Calculated properties

At the SevenNet-0 (machine-learned potential) level, K2SbO3F (I4mm) shows a unit-cell volume (14 atoms) of 221.0 Å³.
According to r²SCAN, AgTaHf (P4/nmm) has a cell volume V of 112.9 Å³, a number of formula units Z of 2 and a volume per atom of 18.82 Å³.
At the PBEsol level, ordered Sr2AsBr0.5I0.5 (R-3m) shows a cell volume V (hexagonal axes) of 798.4 Å³ and a number of atoms in the cell of 24.
At the r²SCAN level, SrLiAs (P-6m2) shows a volume of the conventional unit cell of 72.43 Å³ and a number of formula units Z of 1.